1. RuZnGa2 in #123: DFT-PBEsol conventional cell volume 55.43 Å³, number of formula units Z 1